Within r2SCAN meta-GGA, Ca₂TiTaO₆ (space group P2₁/c, monoclinic) is found to have a calculated band gap of 0.00 eV.

dilithium oxide (Li₂O) (space group Fm3̄m, cubic) (-3% biaxial strain in the (001) plane) was studied in DFT-LDA, where its E_strain equals 11.67 meV atom⁻¹ and its direction-averaged in-plane stress σ_ip (positive for tension) equals -8.064 GPa.

ScCoNi (space group R3m, rhombohedral) was studied in r2SCAN meta-GGA, where its formation energy from the elements equals -0.37 eV per atom.

NaO2H (space group P21) was studied in HSE06 hybrid DFT, where its calculated smallest valence-to-conduction band separation at the same k-point equals 5.07 eV and its ρ_calc equals 2.31 g/cm³.

Within phonons alone in r2SCAN, at 300 K, NaCa3N (space group P63/mmc) is found to have an electron mean free path λ at 300 K (r2SCAN) of 19.3 nm.

Within r2SCAN meta-GGA, NaVN2 (space group I-42d) is found to have a ρ_calc of 3.15 g/cm³ and a cohesive energy E_c of 4.74 eV per atom.

Within r2SCAN meta-GGA, RhPo₂ (space group Pa3̄, cubic) is found to have a ρ_calc of 11.25 g/cm³, a formation energy with respect to competing phases of 36 meV atom⁻¹, a cohesive energy E_c of 3.50 eV per atom and an electronic density of states at the Fermi level N(E_F) of 0.65 per eV per atom.

RuPdP₄ (space group P2₁, monoclinic) was studied in derived from perturbation theory for the dielectric response (r2SCAN), where its maximum principal refractive index n_max equals 5.02 and its average transverse effective charge of palladium equals -2.86 e.

Within r2SCAN meta-GGA, SrMnOS (space group P6₃mc, hexagonal) is found to have a magnetic moment of 0.00 μ_B/atom.

Within r2SCAN+rVV10, disilyl telluride (Si₂H₆Te) (space group P2₁, monoclinic) is found to have a calculated band gap of 2.96 eV.

niggliite (PtSn) (-3.6% biaxial strain in the (0001) plane) was studied in DFT (PBEsol), where its ρ_0λ within the basal plane equals 8.786 10⁻¹⁶ Ω m², its ρ_0λ along c equals 15.01 10⁻¹⁶ Ω m², its E_strain equals 45.75 meV atom⁻¹ and its direction-averaged in-plane stress σ_ip (positive for tension) equals -9.832 GPa.

Co₃SiH (space group I4/mcm, tetragonal) was studied in r2SCAN meta-GGA (remark: the magnetic order is undecided), where its magnetic moment equals 0.42 μ_B/atom.